Simulation summary

With HSE06 + SOC, we obtain for the Si$_{0.84375}$Ge$_{0.125}$Sn$_{0.03125}$/Si heterojunction, strained to Si (001) a conduction band offset E$_c$(Si) − E$_c$(Si$_{0.84375}$Ge$_{0.125}$Sn$_{0.03125}$) of -0.024 eV, a valence band offset E$_v$(Si$_{0.84375}$Ge$_{0.125}$Sn$_{0.03125}$) − E$_v$(Si) of 0.253 eV, a calculated E$_g$(Si$_{0.84375}$Ge$_{0.125}$Sn$_{0.03125}$) of 0.894 eV and a calculated E$_g$(Si) of 1.123 eV. With DFT-LDA, we obtain for Mn3Ir in P63/mmc a calculated band gap E$_g$ of 0.0 eV. Measurements on Mn3Ir (L12 (AuCu3 type), Pm-3m) find a band gap of 0 eV (metallic, no gap). Calculations on Zr$_2$TiRh$_2$In$_3$ in No. 38 with r²SCAN yield an elastic stiffness constant C$_{44}$ of 53.9 GPa, an elastic stiffness constant C$_{55}$ of 64.7 GPa and an elastic stiffness constant C$_{66}$ of 63.4 GPa. Calculations on CoInGaO$_4$ in No. 74 with r2SCAN+U yield an electron band mass of 0.27 m₀. Calculations on KHTeOF$_4$(001) in No. 4 (terminated by O over HF) with r²SCAN yield an energy of filled surface states above the top of the valence band of 0.14 eV and a half the trace of the surface stress tensor (tensile positive) of 0.0 N/m. Calculations on LaZnGeO in P4/nmm with r²SCAN yield a La 5d PDOS per atom integrated over occupied states of 1.4, a DOS-weighted average of E − E$_F$ over occupied La 5d states of -3.85 eV, a La 4f PDOS per atom integrated over occupied states of 0.2, a DOS-weighted average of E − E$_F$ over occupied La 4f states of -2.86 eV, a Zn 3d PDOS per atom integrated over occupied states of 9.9 and a DOS-weighted average of E − E$_F$ over occupied Zn 3d states of -7.31 eV. With PET-OMat-S (machine-learned potential), we obtain for GdCo$_2$Ge$_2$ in No. 139 (on the lattice of NpCo2Ge2) (remark: without LO-TO splitting) a highest optical phonon frequency at Γ of 291 1/cm. With GGA-PBEsol, we obtain for HfZr$_2$PbO$_8$ in No. 121 (at 10 GPa) an ε$_s$ of 41. With r2SCAN+U, we obtain for the (101) surface of Ca2MnO4 in I4/mmm (ending in MnO over O and, on the other side, ending in O over Ca) an average surface energy of the two slab faces of 1.55 J/m², an energy of filled surface states above the top of the valence band of 0.16 eV, a surface LUMO depth below the bulk conduction band minimum of 0.30 eV and an average tensile surface stress (τ$_{11}$ + τ$_{22}$)/2 of 0.6 N/m. Calculations on Ni$_2$Te in No. 63 with PBEsol+DMFT yield a largest persistent d-electron local moment in the paramagnet of 0.157 μ_B, an instantaneous d-shell moment (maximum over sites) of 1.009 μ_B and a quasiparticle mass renormalisation of 1.565. With r2SCAN+rVV10, we obtain for BaSrPb2Br8 in Pmmm a mean Bader charge on barium atoms of 1.57 e, a mean Bader charge on strontium atoms of 1.62 e, a mean Bader charge on lead atoms of 1.27 e and a mean Bader charge on bromine atoms of -0.72 e. Calculations on BaCa$_2$(PO$_4$)$_2$ in No. 148 with r²SCAN yield a ΔE(VB1–VB2) of 0.00 eV. Calculations on MgAuZn$_2$Se$_4$ in No. 121 (+2.4% biaxial strain in the (001) plane) with GGA-PBEsol yield a cell volume per atom of 24 Å^3/atom. Calculations on CoPtIr2Si4 in Pm with GGA-PBEsol yield an average DOS within approximately ±0.2 eV of the Fermi level of 0.253 states/eV per atom. With r²SCAN, we obtain for Ba$_3$Au$_2$In$_3$ in No. 63 an ε$_2$ at 3 eV excluding the intraband (Drude) term of 11 and an ε$_2$ at 5 eV excluding the intraband (Drude) term of 4.5. With r2SCAN with HSE06 band edges, we obtain for oxygen-site chlorine (Cl$_{O}$) in Ca$_2$TiO$_4$ in No. 62 (site 8d at 0.16 0.54 0.28, in the growth that favours it most) a ΔE$_f$(q = +1) with the Fermi energy at the VBM of -2.57 eV, a ΔE$_f$(q = 0) with the Fermi energy at the VBM of 1.82 eV and a ΔE$_f$(q = -1) with the Fermi energy at the VBM of 7.19 eV.